Simulation summary

Ni₂EuPH [Cmcm, no. 63]
functional: r2SCAN
nearest neighbours (Ni–H): 1.88 Å
nearest neighbours (Ni–P): 2.27 Å
nearest neighbours (Eu–H): 2.53 Å

CdSiAs2 [P-4m2]
functional: r2SCAN
nearest neighbours (Si–As): 2.40 Å
nearest neighbours (Cd–As): 2.61 Å